{"formula": "RhIrCa₂N₂", "sg": "Pmmm", "case": "cell parameters taken from Sr₂IrRhN₂", "xc": "DFT-r2SCAN", "lowest optical phonon at the zone centre (negative if imaginary) [cm⁻¹]": 55.49}
{"formula": "WPtAl", "sg": "P4/nmm", "xc": "EAM (force field)", "volume [Å³/atom]": 16.0}
{"formula": "cesium persulfate", "sg": "P2₁/c", "xc": "r2SCAN + SOC", "valence spin splitting [meV]": 0.00, "valence spin splitting coefficient α [eV Å]": 0.00, "conduction spin splitting [meV]": 0.00, "conduction spin splitting coefficient α [eV Å]": 0.00}
{"formula": "Sn₃In₃Se₈", "sg": "R3̄m", "xc": "r2SCAN+rVV10", "mean Bader basin volume (In) [Å³]": 20.8, "mean Bader basin volume (Sn) [Å³]": 21.8, "mean Bader basin volume (Se) [Å³]": 33.7}
{"formula": "Sr5As2OSe", "sg": "Cmc21", "case": "at 600 K", "xc": "r2SCAN+rVV10", "lattice thermal conductivity (a) [W/(m K)]": 1.1, "lattice thermal conductivity (b) [W/(m K)]": 0.62, "lattice thermal conductivity (c) [W/(m K)]": 0.58}
{"formula": "Cu2HgGeTe2Se2", "sg": "Fmm2", "xc": "r2SCAN+rVV10", "elastic constant (C11) [GPa]": 101, "elastic constant (C12) [GPa]": 31.9, "elastic constant (C13) [GPa]": 49.1, "elastic constant (C22) [GPa]": 91.9, "elastic constant (C23) [GPa]": 51.6, "elastic constant (C33) [GPa]": 74.6}
{"formula": "V₃TaO₁₀", "sg": "P4̄m2", "case": "N incorporated on the O sublattice (next to 1 V), dopant: N, 5%", "xc": "r2SCAN+rVV10", "net spin moment of the cell [μB]": 1, "largest spin moment on one atom [μB]": 0.553}
{"formula": "Zn₂CoHf₆", "sg": "P6̄2m", "xc": "DFT-r2SCAN", "formation energy [eV/atom]": -0.17}
{"formula": "MoYN₂", "sg": "Pnma", "case": "(111)-oriented surface", "xc": "DFT-r2SCAN", "work function [eV]": 3.44}
{"formula": "BiSnPt₂HfSc", "sg": "P4̄m2", "xc": "DFT-HSE06", "calculated least direct gap [eV]": 1.01}
{"formula": "FeCaF₄", "sg": "C2/c", "xc": "r2SCAN+U", "mean Bader basin volume (Ca) [Å³]": 11.2, "mean Bader basin volume (Fe) [Å³]": 10.3, "mean Bader basin volume (F) [Å³]": 13.9}
{"formula": "sillenite Bi₁₂GeO₂₀", "xc": "DFT-r2SCAN", "electron density of states mass [m_e]": 2.0, "effective density of conduction states at 300 K [per cm³]": 7.1e+19, "distance to the next conduction band [eV]": 0.00, "hole mass [m_e]": 1.5, "hole density of states mass [m_e]": 2.7, "effective density of valence states at 300 K [per cm³]": 1.1e+20}
{"formula": "PbB₂ZrS₆", "sg": "R3̄", "xc": "AM05", "remark": "doubtful: it includes the strain energy of another functional's geometry", "formation energy [eV/atom]": -0.62}
{"formula": "Ti6ZnSe2", "sg": "P-62m", "xc": "DFT-r2SCAN", "reflectance (450 nm) [%]": 50, "reflectance (550 nm) [%]": 54, "reflectance (633 nm) [%]": 60, "reflectance (650 nm) [%]": 61}
{"formula": "Ga₄AgPt₃Sr₂", "sg": "P4̄m2", "xc": "DFT-r2SCAN", "colour CIELAB (L*)": 83, "colour CIELAB (a*)": 0.00, "colour CIELAB (b*)": 2, "colour CIELAB (C*)": 2}
{"formula": "a-Zn–Mg–Al–Ga–O (23.1 at.% Zn, 12.2 at.% Mg, 8.5 at.% Al, 3.3 at.% Ga and 52.9 at.% O)", "xc": "r2SCAN+rVV10", "remark": "a learned potential made the glass; this method failed its lab check; its conductivities tend to be low", "Allen-Feldman thermal conductivity at 300 K [W/(m K)]": 0.906, "thermal diffusivity at 300 K [mm²/s]": 0.340}